Formula & Symmetry & Theory & Result \\
\hline
tetragonal ordered W0.625Mo0.375 & P4/mmm & PET-OMat-S (machine-learned potential) & cell volume V (8 atoms) 128.2 Å³ \\
rhombohedral BrCdNSr & R-3m & PET-MAD-S 1.6+D3(BJ) (machine-learned potential) & cell volume V (hexagonal axes, 24 atoms) 497.9 Å³ \\
In3AlAsSb3 & Pmm2 & PBE & unit cell volume 264.7 Å³; number of atoms in the cell 8 \\
monoclinic LaMg2Zn2 & C2/m & LDA & conventional cell volume 220.3 Å³; number of atoms in the cell 10 \\
CuVO3 & Cmcm & SOGGA & cell volume 272.7 Å³; number of atoms in the cell 20 \\
Cd2Ga3P3Se2 & P21 & r2SCAN+rVV10 & cell volume V 1843 Å³; number of formula units Z 8 \\
AgBiMo2O8 & I-4m2 & r2SCAN & unit-cell volume 368.6 Å³; number of formula units Z 2; volume per atom 15.36 Å³ \\
monoclinic Ge2NiPt & P21/m & SCAN & unit cell volume (8 atoms) 116.2 Å³ \\
Zr2Ge3 & Immm & r2SCAN & cell volume V 371.4 Å³; number of atoms in the cell 20 \\
orthorhombic ruthenium diboride & - & HISS & volume of the unit cell (6 atoms) 52.31 Å³ \\
Hf3BeSi2Te & Cmcm & r2SCAN+rVV10 & unit cell volume (Z = 4) 510.4 Å³ \\
orthorhombic Fe2Mg2Sc5 & Cmce & r2SCAN & unit cell volume (Z = 4) 781.9 Å³ \\